Q: What does r²SCAN give for GaNiSc2 (space group Fm-3m, cubic)?
A: The reflectance (450 nm) is 49 %, the reflectance (550 nm) is 41 %, the reflectance (633 nm) is 37 % and the reflectance (650 nm) is 36 %.

Q: What does r²SCAN give for the FeMo2B2 (201) surface (space group P4/mbm, tetragonal)?
A: The surface energy is 2.97 J/m².

Task: estimate the r2SCAN+rVV10 result for AlIn4AgSe8 (space group P-42m, tetragonal).
Answer: shear modulus 15.6 GPa, Young's modulus 40.5 GPa, Poisson ratio 0.30, density 5.26 g/cm³, hydrostatic bulk modulus 33.4 GPa and universal anisotropy index 0.90

Q: What does TM give for InLaCa2S4 (space group Imma, orthorhombic) (Imma chemical order, 62% hetero-pairs) (remark: doubtful: it includes the strain energy of another functional's geometry)?
A: The energy relative to the P2/m order is 8.537 meV/atom.

Task: estimate the r²SCAN result for HgAuCsTe2 (space group Cmme, orthorhombic).
Answer: density 6.872 g/cm³, mean distance to the nearest neighbour 2.937 Å, lattice constant a 7.189 Å, lattice constant b 14.71 Å, lattice constant c 7.181 Å and mean distance from the Hg site to its 4 nearest neighbours 2.895 Å

Task: estimate the r²SCAN result for ZrW2AlC2 (space group P63/mmc).
Answer: volume 13.1 Å³ per atom

Q: What does HSE give for PbCdF4 (space group P4/mmm) (at 10 GPa)?
A: The mean electron effective mass is 0.45 electron masses.

Task: estimate the r²SCAN result for Ti3ZrN4 (space group Pm-3m, cubic).
Answer: absorption of a small sphere in water (400 to 700 nm) 47 μm²/μm³ and absorption of a small sphere in water (700 to 1350 nm) 1.4 μm²/μm³

Task: estimate the r²SCAN result for amorphous hafnium aluminum silicon oxynitride (Al/(Hf+Al+Si) = 0.34, Si/(Hf+Al+Si) = 0.28, N/(N+O) = 0.12) (remark: a learned potential made the glass).
Answer: static dielectric constant 11.540

Task: estimate the r2SCAN+SOC result for the (11-20) surface of BaZn2Al (space group R-3m) (4.4 Å film).
Answer: density of states within about 0.2 eV of the Fermi level 0.473 states/eV per atom

Q: What does r2SCAN+U give for WGaCoO6 (space group P4_2nm, tetragonal)?
A: The mean electron effective mass is 1.30 electron masses.

Q: What does r²SCAN give for IrSnS (space group P2_1/c, monoclinic)?
A: The shear modulus is 72.0 GPa, the Young's modulus is 182 GPa, the Poisson ratio is 0.26, the density is 9.98 g/cm³, the hydrostatic bulk modulus is 126 GPa and the universal anisotropy index is 0.45.